Simulation summary

AuGeTe (#60); r2SCAN+D4; exfoliation energy (E<sub>exf</sub>): 22.0 meV/Å^2; E<sub>exf</sub> (no vdW term): 8.41 meV/Å^2
1T-TiS<sub>2</sub>; r2SCAN+rVV10; exfoliation energy (E<sub>exf</sub>): 21.3 meV/Å^2; E<sub>exf</sub> (no vdW term): 5 meV/Å^2
CaSb<sub>2</sub>Te<sub>4</sub> (#166); r2SCAN+rVV10; exfoliation energy (E<sub>exf</sub>): 18.9 meV/Å^2; monolayer ionization potential: 5.278 eV; net magnetic moment per unit area of a freestanding monolayer: 0 μB per nm²; calculated offset of the lowest direct gap above the band gap E<sub>g</sub> in a free-standing single layer: 0.18 eV; calculated band gap increase from bulk to freestanding monolayer: 0.52 eV
HfMo<sub>2</sub>O<sub>8</sub> (#163); r2SCAN+rVV10; exfoliation energy (E<sub>exf</sub>): 31.7 meV/Å^2; exfoliation energy: 84 meV/atom; monolayer ionization potential: 9.29 eV; electron affinity E<sub>EA</sub> of the free-standing monolayer: 5.19 eV
MnSbSe4 (P2/m); r2SCAN+rVV10; exfoliation energy (E<sub>exf</sub>): 20.4 meV/Å^2; exfoliation energy: 82 meV/atom; single-layer electronic density of states at the Fermi energy: 0.44 per eV per atom; monolayer work function: 5.32 eV; net magnetic moment of the monolayer: 2.75 μB per formula unit
AuBS<sub>2</sub> (#15); r2SCAN+rVV10; exfoliation energy (E<sub>exf</sub>): 15.6 meV/Å^2; exfoliation energy: 66 meV/atom; monolayer ionization potential: 5.69 eV
MnHfTe<sub>4</sub> (#10); r2SCAN+rVV10; exfoliation energy (E<sub>exf</sub>): 20.2 meV/Å^2; exfoliation energy: 90 meV/atom; single-layer electronic density of states at the Fermi energy: 0.44 per eV per atom; monolayer work function: 5.11 eV; net magnetic moment of the monolayer: 3.25 μB per formula unit
WSe<sub>2</sub> (#187); r2SCAN+rVV10; exfoliation energy (E<sub>exf</sub>): 14.6 meV/Å^2; exfoliation energy: 46 meV/atom; E<sub>exf</sub> (lower-energy stacking): 22.5 meV/Å^2; monolayer ionization potential: 5.35 eV